formula; space group; theory; result
Mg2TiZn6; P6/mmm; DFT (LDA); conventional cell volume (Z = 1) 134.3 Å³
Sr2VMoO6; Pmmm; r2SCAN+U; cell volume (Z = 2) 244.8 Å³
Ti2Ru5Ir; Amm2; DFT (PBEsol); "unit-cell volume (16 atoms) 221.3 Å³; volume per atom 13.83 Å³"
NaVS2; R3m; MACE-MPA-0 (machine-learned potential); "volume of the conventional unit cell (hexagonal axes) 217.9 Å³; number of formula units Z 3"
ZrSnS4; I-4m2; DFT (r2SCAN); "unit-cell volume 310.9 Å³; number of formula units Z 2"
ordered Cs0.5Li0.5H; R3m; mBEEF; "unit cell volume (hexagonal axes) 243.8 Å³; number of atoms in the cell 12"
AlZrMoS5; R3m; r2SCAN+rVV10; "volume of the conventional unit cell (hexagonal axes) 3777 Å³; number of formula units Z 24; volume per atom 19.67 Å³"
Zr2VB4; Immm; optB88-vdW; "cell volume V 155.1 Å³; number of atoms in the cell 14; volume per atom 11.08 Å³"
BiSI; C2/m; rVV10; cell volume (12 atoms) 385.5 Å³
Rb2VMnF6; Fm-3m; SCAN+rVV10; "unit cell volume (40 atoms) 581.2 Å³; volume per atom 14.53 Å³"
Zr2CN; R-3m; DFT (r2SCAN); "volume of the conventional unit cell (hexagonal axes, 12 atoms) 151.1 Å³; volume per atom 12.59 Å³"
Rb2Cd8As3P3; P2/m; DFT (PBE); "conventional cell volume (16 atoms) 434.1 Å³; volume per atom 27.13 Å³"